Calculated properties

With r2SCAN + SOC, we obtain for argyrodite Ag7PSe6 a spin-orbit split-off energy of 0.12 eV, a magnitude of the valence-band spin splitting of 6 meV and a conduction-band spin splitting of 0.00 meV. With r2SCAN + SOC, we obtain for CuScSe2 (C2/m, #12) a spin-orbit split-off energy of 0.24 eV, a magnitude of the valence-band spin splitting of 0.00 meV, a VB spin-splitting coefficient α of 0.00 eV Å, a conduction-band spin splitting of 0.00 meV and a k-linear conduction-band spin-splitting coefficient of 0.00 eV Å. With r2SCAN + SOC, we obtain for AgInGeSe4 (I-4, #82) a spin-orbit split-off energy of 0.27 eV, a magnitude of the valence-band spin splitting of 0.00 meV, a VB spin-splitting coefficient α of 0.06 eV Å and a conduction-band spin splitting of 0.00 meV. Calculations on CuIn2PSe2 (I-4m2) with r2SCAN + SOC yield a spin-orbit split-off energy of 0.080 eV, a magnitude of the valence-band spin splitting of 1 meV, a VB spin-splitting coefficient α of 0.22 eV Å, a conduction-band spin splitting of 0.00 meV and a k-linear conduction-band spin-splitting coefficient of 0.30 eV Å. Calculations on Mg4P6N12Se (I-43m, #217) with r2SCAN + SOC yield a spin-orbit split-off energy of 0.074 eV, a magnitude of the valence-band spin splitting of 0.00 meV and a conduction-band spin splitting of 0.00 meV. Calculations on CaLaBiTe (R3m) with r2SCAN + SOC yield a spin-orbit split-off energy of 1.50 eV, a magnitude of the valence-band spin splitting of 0.00 meV, a conduction-band spin splitting of 20 meV and a k-linear conduction-band spin-splitting coefficient of 0.55 eV Å. Calculations on MgTiNi2Bi2 (I-42d) with r2SCAN + SOC yield a spin-orbit split-off energy of 0.18 eV, a magnitude of the valence-band spin splitting of 9 meV, a VB spin-splitting coefficient α of 0.19 eV Å and a conduction-band spin splitting of 25 meV. Calculations on TiMnRuSb (F-43m, #216) with r2SCAN + SOC yield a spin-orbit split-off energy of 0.033 eV, a magnitude of the valence-band spin splitting of 0.00 meV and a conduction-band spin splitting of 0.00 meV. With r2SCAN + SOC, we obtain for Ag2HgI3Br (Cm, #8) a spin-orbit split-off energy of 0.57 eV, a magnitude of the valence-band spin splitting of 0.00 meV, a VB spin-splitting coefficient α of 0.13 eV Å, a conduction-band spin splitting of 0.00 meV and a k-linear conduction-band spin-splitting coefficient of 0.15 eV Å. With r2SCAN + SOC, we obtain for KLiHgTe2 (I-4m2) a spin-orbit split-off energy of 0.74 eV, a magnitude of the valence-band spin splitting of 0.00 meV, a VB spin-splitting coefficient α of 0.09 eV Å, a conduction-band spin splitting of 0.00 meV and a k-linear conduction-band spin-splitting coefficient of 0.29 eV Å. With r2SCAN + SOC, we obtain for Sr2InVO6 (Fm-3m, #225) a spin-orbit split-off energy of 0.018 eV, a magnitude of the valence-band spin splitting of 0.00 meV, a VB spin-splitting coefficient α of 0.00 eV Å, a conduction-band spin splitting of 0.00 meV and a k-linear conduction-band spin-splitting coefficient of 0.00 eV Å. Calculations on defect chalcopyrite HgIn2Te4 (I-4) with r2SCAN + SOC yield a spin-orbit split-off energy of 0.80 eV, a magnitude of the valence-band spin splitting of 0.00 meV, a VB spin-splitting coefficient α of 0.17 eV Å, a conduction-band spin splitting of 0.00 meV and a k-linear conduction-band spin-splitting coefficient of 0.26 eV Å. Calculations on cubic RbSrCl3 with r2SCAN + SOC yield a spin-orbit split-off energy of 0.061 eV, a magnitude of the valence-band spin splitting of 0.00 meV, a VB spin-splitting coefficient α of 0.00 eV Å, a conduction-band spin splitting of 0.00 meV and a k-linear conduction-band spin-splitting coefficient of 0.00 eV Å. Calculations on MgHgSi2As4 (I-4) with r2SCAN + SOC yield a spin-orbit split-off energy of 0.32 eV, a magnitude of the valence-band spin splitting of 3 meV, a VB spin-splitting coefficient α of 0.16 eV Å, a conduction-band spin splitting of 0.00 meV and a k-linear conduction-band spin-splitting coefficient of 0.12 eV Å.